Calculated properties

PBEsol, harmonic gives rhombohedral SbSiTe3 in R-3 (element: Sb) a ratio of upper to lower edge frequency of the lowest phonon band gap (PBEsol, 1 if no gap) of 1.44, a phonon zero-point energy (ZPE) with the PBEsol functional of 25.1 meV per atom, a vibrational entropy at 298 K (PBEsol) of 217.5 J/(mol K), a mean vibration frequency ⟨ω⟩ of antimony atoms with the PBEsol functional of 93 1/cm, a PBEsol average force constant of antimony of 74 N/m and a one-dimensional root mean square displacement of antimony atoms at 0 K (PBEsol) of 0.0452 Å.

PBEsol, harmonic predicts that MnCoB3 in Cmcm has a ratio of upper to lower edge frequency of the lowest phonon band gap (PBEsol, 1 if no gap) of 1.29, a phonon zero-point energy (ZPE) with the PBEsol functional of 85.4 meV per atom, a vibrational entropy at 298 K (PBEsol) of 72.0 J/(mol K) and a volumetric heat capacity at 298 K (PBEsol, harmonic approximation) of 3.714 MJ/(m³·K).

PBEsol, harmonic gives tetragonal Tl2MnSnTe4 in I-42m a ratio of upper to lower edge frequency of the lowest phonon band gap (PBEsol, 1 if no gap) of 1.14, a phonon zero-point energy (ZPE) with the PBEsol functional of 15.7 meV per atom and a vibrational entropy at 298 K (PBEsol) of 425.6 J/(mol K).

PBEsol, harmonic gives CsCl-type ScCo a ratio of upper to lower edge frequency of the lowest phonon band gap (PBEsol, 1 if no gap) of 1, a phonon zero-point energy (ZPE) with the PBEsol functional of 36.3 meV per atom and a vibrational entropy at 298 K (PBEsol) of 57.2 J/(mol K).